Task: estimate the r2SCAN result for Cr2Rh2N (R-3m).
Answer: formation energy relative to the convex hull 134 meV atom⁻¹, atomisation energy per atom 4.83 eV per atom, DOS at EF 0.71 per eV per atom, bare electronic specific heat coefficient γ 8.35 mJ/(mol K²) and ρ_calc 9.34 g/cm³

Q: What does r2SCAN give for MgGaAl3 (P21/m, No. 11)?
A: The formation energy relative to the convex hull is 112 meV atom⁻¹, the atomisation energy per atom is 3.02 eV per atom, the DOS at EF is 0.35 per eV per atom, the bare electronic specific heat coefficient γ is 4.10 mJ/(mol K²) and the ρ_calc is 3.21 g/cm³.

Task: estimate the PBEsol+DMFT result for RuPtGeSi (Pmc21, No. 26).
Answer: Sommerfeld constant 0.264 mJ/(mol K²)

Q: What does PBEsol+DMFT give for MoSi2-type Cr2Al?
A: The Sommerfeld constant is 9.819 mJ/(mol K²).

Task: estimate the r2SCAN result for TiZrSi metallic glass (atomic ratio Ti:Zr:Si = 43:30:27) (remark: a learned potential made the glass).
Answer: vibrational entropy S_vib at 300 K 3.49 k_B per atom and zero-point energy 38.8 meV atom⁻¹

Q: What does r2SCAN give for TiPtGa (P63/mmc, No. 194)?
A: The S_vib(50 K) is 11.7 J/(mol K), the S_vib(100 K) is 36.9 J/(mol K), the S_vib(200 K) is 77.7 J/(mol K), the S_vib(298 K) is 105.3 J/(mol K), the S_vib(600 K) is 156.0 J/(mol K) and the S_vib(1000 K) is 193.8 J/(mol K).

Q: What does r2SCAN give for Ba5Ca4 (I4/mmm, No. 139)?
A: The formation energy relative to the convex hull is 21 meV atom⁻¹, the atomisation energy per atom is 2.04 eV per atom, the DOS at EF is 0.67 per eV per atom, the bare electronic specific heat coefficient γ is 14.22 mJ/(mol K²) and the ρ_calc is 2.78 g/cm³.

Task: estimate the r2SCAN result for α-quartz silica (SiO2) (P3221, No. 154).
Answer: standard entropy at 298.15 K 41.64 J/(mol K)
Experiment gives it a standard entropy of 41 J/(mol K) (quartz, 298 K).